crystal & space group & theory & remark & result \\
\hline
rhombohedral In$_{5}$AlAs$_{6}$ & R3 & SevenNet-0 (machine-learned potential) & - & minimum optical phonon frequency ω$_{min}$ at the Γ point (imaginary modes negative) 50.18 cm⁻¹ \\
CaTi4O9 & P4/n & DFT-r2SCAN & - & C$_{16}$ -25.6 GPa \\
GaSbO3 & R-3 & r²SCAN+rVV10 & - & per-atom electron population of the occupied Sb(5p) states 1.6; normalized first moment of the occupied Sb 5p projected density of states about the VBM -3.29 eV; per-atom electron population of the occupied O(2p) states 5.0; normalized first moment of the occupied O 2p projected density of states about the VBM -3.01 eV \\
cubic Au$_{3}$PS$_{4}$ & P-43m & BLYP & without LO-TO splitting & maximum zone-center phonon frequency (no LO-TO splitting) 349 cm⁻¹ \\
monoclinic Cr$_{2}$SnSe$_{5}$ & C2 & r²SCAN+rVV10 & the magnetic order is undecided & net spin moment 0.19 μB/atom \\
orthorhombic TiNb$_{2}$CN$_{2}$ & Amm2 & DFT-PBEsol & - & ΔH$_{f}$ -1.00 eV per atom \\
trigonal TlPbCrCl$_{6}$ & P312 & r²SCAN+U+rVV10 & - & ΔH$_{f}$ -1.30 eV per atom \\
cubic Rb$_{2}$Te (111) covered by tetragonal Cu$_{2}$CdGeSe$_{4}$ (103), fit 2 & - & r²SCAN+rVV10 with HSE06 band edges & - & valence band offset (Cu$_{2}$CdGeSe$_{4}$ relative to Rb$_{2}$Te) 0.136 eV; conduction band offset (Cu$_{2}$CdGeSe$_{4}$ relative to Rb$_{2}$Te) -1.56 eV \\